- Cd2HgSeTe2 (Imm2): PET-MAD-S 1.6 (machine-learned potential) unit cell volume 398.9 Å³, number of formula units Z 2
- ScAlN$_{2}$ (R$\bar{3}$m): vdW-DF-cx volume of the unit cell (hexagonal axes) 118.6 Å³, number of atoms in the cell 12